DFT results

crystal & symmetry & system & theory & result \\
\hline
Al1 Ir1 Rh6 & P4/mmm & - & r²SCAN & E$_{hull}$ 30 meV atom⁻¹; energy of cohesion 5.69 eV/atom; density of states at the Fermi level 0.76 per eV per atom; Sommerfeld parameter γ from the bare DOS at E$_{F}$ 14.32 mJ/(mol K²); ρ$_{calc}$ 12.62 g/cm^3; ΔH$_{f}$ (incl. SOC) -0.276 eV/atom \\
P2 Ru2 Y1 & I4/mmm & sheared by +1.12% between the [100] and [001] axes & PBEsol+DMFT & Sommerfeld coefficient γ 4.735 mJ/(mol K²) \\
Ag2 Mg1 S3 Se1 Si1 & Cm & - & r2SCAN, harmonic & high-to-low edge ratio of the lowest-lying vibrational band gap at the r2SCAN level (1 if no gap opens) 1.05; E$_{ZPE}$ (r2SCAN) 38.7 meV atom⁻¹; S$_{vib}$(298 K, r2SCAN) 271.2 J/(mol K) \\
Nb2 Sn1 Te4 & P2$_{1}$/c & - & r2SCAN+rVV10 & E$_{hull}$ 0.0 meV atom⁻¹; energy of cohesion 4.38 eV/atom; density of states at the Fermi level 0.03 per eV per atom; Sommerfeld parameter γ from the bare DOS at E$_{F}$ 0.49 mJ/(mol K²); ρ$_{calc}$ 6.89 g/cm^3; ΔH$_{f}$ (incl. SOC) -0.511 eV/atom \\